Calculated properties

1. trigonal Ge₃Sb₄ in P31c, no. 159: DFT (r2SCAN) conventional cell volume 883.3 Å³, number of atoms in the cell 28
2. Fe4CoPt3 in I4/mmm: PET-OMat-S (machine-learned potential) conventional cell volume 214.1 Å³, number of formula units Z 2
3. monoclinic Y₂Mn₂O₅ in C2/m, no. 12: r2SCAN+U conventional cell volume (Z = 2) 261.5 Å³
4. orthorhombic RbAuS in Cmcm, no. 63: DFT (r2SCAN) conventional cell volume (12 atoms) 363.8 Å³
5. tetragonal TbAu₂Ga₇ in I4/mmm, no. 139: DFT (r2SCAN) conventional cell volume 380.4 Å³, number of formula units Z 2, volume per atom 19.02 Å³
6. triclinic Re₃Se₄Cl in P1̄, no. 2: r2SCAN+rVV10 conventional cell volume 356.0 Å³, number of formula units Z 2, volume per atom 22.25 Å³
7. La4Sc in R-3m: hybrid DFT (HSE06) conventional cell volume (hexagonal axes, Z = 3) 534.6 Å³
8. rhombohedral Ti₂Mo₂Mn in R3̄m, no. 166: DFT (r2SCAN) conventional cell volume (hexagonal axes, 15 atoms) 226.8 Å³
9. hexagonal Mo₄AuGeC₂ in P6̄m2, no. 187: rMS-RPBEl conventional cell volume 108.4 Å³, number of atoms in the cell 8, volume per atom 13.55 Å³
10. Be2Si2Bi3Sb in C2: DFT (LDA) conventional cell volume 405.3 Å³, number of formula units Z 2
11. orthorhombic strontium titanate in Amm2, no. 38: PET-OMat-S (machine-learned potential) conventional cell volume (Z = 2) 123.5 Å³
12. orthorhombic La₅Sn₂Ge in Pbam, no. 55: DFT (r2SCAN) conventional cell volume 535.4 Å³, number of atoms in the cell 16, volume per atom 33.46 Å³